DFT results

indium tungsten oxide (In6WO12) (R-3) was studied in PBEsol, where its lowest ω_opt(Γ) (< 0 if imaginary) equals 87.82 cm^-1, its mean electronic dielectric constant ε∞ equals 5.461, its long-wavelength index of refraction (isotropic average) equals 2.337 and its optical anisotropy Δn (ne − no) equals -0.072.

Within PBEsol, La6Cu3Ni intermetallic (Amm2) (uniaxially strained by -0.5% along [010]) is found to have a lowest ω_opt(Γ) (< 0 if imaginary) of -37.04 cm^-1.

Within PET-OMat-S (machine-learned potential), Nb3Cu intermetallic (Pm-3n) is found to have a lowest ω_opt(Γ) (< 0 if imaginary) of 83.56 cm^-1.

Within r2SCAN, LiMgTlF4 (I4mm) is found to have a lowest ω_opt(Γ) (< 0 if imaginary) of 51.15 cm^-1, a mean electronic dielectric constant ε∞ of 2.474, a long-wavelength index of refraction (isotropic average) of 1.573 and an optical anisotropy Δn (ne − no) of -0.058.

Within r2SCAN, Ba2SiO4 (I4/mmm) (remark: doubtful: two programs disagree under PBEsol) is found to have a lowest ω_opt(Γ) (< 0 if imaginary) of -264.2 cm^-1.

CdPbSSe (P-6m2) was studied in r2SCAN, where its lowest ω_opt(Γ) (< 0 if imaginary) equals 27.50 cm^-1.

Within PET-OMat-S (machine-learned potential), barium strontium lead sulfide (Ba3SrPb2S8) (C2) is found to have a lowest ω_opt(Γ) (< 0 if imaginary) of 43.19 cm^-1.

hafnium titanium sulfide (HfTi4S10) (C2/m) was studied in r²SCAN+rVV10, where its lowest ω_opt(Γ) (< 0 if imaginary) equals -42.39 cm^-1.

Within PBEsol, niobium arsenide (NbAs) (I41md) is found to have a lowest ω_opt(Γ) (< 0 if imaginary) of 149.7 cm^-1.

GePTe3 (R-3) was studied in MACE-MPA-0+D3(BJ) (machine-learned potential), where its lowest ω_opt(Γ) (< 0 if imaginary) equals 53.62 cm^-1.

Zn4SeTe3 (R3m) was studied in HSE06, where its lowest ω_opt(Γ) (< 0 if imaginary) equals 36.16 cm^-1.

Within PBEsol, MgZnGeS4 (I-4) (uniaxially strained by +2.4% along [110]) is found to have a lowest ω_opt(Γ) (< 0 if imaginary) of 101.4 cm^-1, a mean electronic dielectric constant ε∞ of 5.785 and a long-wavelength index of refraction (isotropic average) of 2.405.

Within r2SCAN, gallium aluminum nitride (GaAlN2) (R-3m) (under 6 GPa) is found to have a lowest ω_opt(Γ) (< 0 if imaginary) of 140.3 cm^-1, a direction-averaged lattice contribution to the thermal conductivity at 300 K of 17.92 W m⁻¹ K⁻¹, a phonon thermal conductivity perpendicular to the c-axis at 300 K of 20.48 W m⁻¹ K⁻¹, a κL along the c axis at 300 K of 12.81 W m⁻¹ K⁻¹ and a mean κ_lat of the monoisotopic crystal at T = 300 K of 18.08 W m⁻¹ K⁻¹.

Within MACE-MPA-0 (machine-learned potential), Cd2YSbO6 (R3) is found to have a lowest ω_opt(Γ) (< 0 if imaginary) of 80.34 cm^-1.

Within r2SCAN, osmium ruthenium arsenide (OsRuAs4) (P2/m) is found to have a lowest ω_opt(Γ) (< 0 if imaginary) of 137.9 cm^-1, a direction-averaged lattice contribution to the thermal conductivity at 300 K of 28.87 W m⁻¹ K⁻¹ and a mean κ_lat of the monoisotopic crystal at T = 300 K of 30.38 W m⁻¹ K⁻¹.

CTe2 (R-3c) was studied in PET-OMAD-S+D3(BJ) (machine-learned potential), where its lowest ω_opt(Γ) (< 0 if imaginary) equals -230.6 cm^-1.

GaAl3P3N (Amm2) was studied in MACE-MPA-0 (machine-learned potential), where its lowest ω_opt(Γ) (< 0 if imaginary) equals 80.84 cm^-1.

A15 Cr3Si (under biaxial strain of -3.6% in the (110) plane, other dimensions fixed) was studied in PET-OMat-S (machine-learned potential), where its lowest ω_opt(Γ) (< 0 if imaginary) equals 227.9 cm^-1.

Within PBEsol, hexagonal diamond Si (P63/mmc) is found to have a lowest ω_opt(Γ) (< 0 if imaginary) of 94.28 cm^-1, a direction-averaged lattice contribution to the thermal conductivity at 300 K of 100.9 W m⁻¹ K⁻¹, a phonon thermal conductivity perpendicular to the c-axis at 300 K of 104.6 W m⁻¹ K⁻¹, a κL along the c axis at 300 K of 93.60 W m⁻¹ K⁻¹ and a mean κ_lat of the monoisotopic crystal at T = 300 K of 105.7 W m⁻¹ K⁻¹. When Si (Fd-3m) is measured, the thermal conductivity is 1.57 W/(cm K), or 157 W/(m K) (rounded guide value). When Si (cubic, Fd-3m) is measured, the thermal conductivity is 149 W/(m K) (single crystal). When Si (diamond, Fd-3m) is measured, the thermal conductivity is 150 W/(m K).

Within PBEsol, copper tin sulfide (Cu2SnS3) (Imm2) is found to have a lowest ω_opt(Γ) (< 0 if imaginary) of 65.20 cm^-1.

RuPt3Ni2 (P3m1) (on the lattice of RuCo3Ni2) was studied in r2SCAN, where its lowest ω_opt(Γ) (< 0 if imaginary) equals 56.82 cm^-1.

Within WC, rubidium gold bromide (Rb2AuBr) (P4/mmm) is found to have a lowest ω_opt(Γ) (< 0 if imaginary) of 45.22 cm^-1.

Within r²SCAN+D3(BJ), In3GaSe3S (Cm) (uniaxially strained by +1% along [001]) is found to have a lowest ω_opt(Γ) (< 0 if imaginary) of 44.39 cm^-1.

La6InAgZn4 (I4/mmm) (+1.2% uniaxial strain along [001]) was studied in PET-OMat-S (machine-learned potential), where its lowest ω_opt(Γ) (< 0 if imaginary) equals 26.65 cm^-1.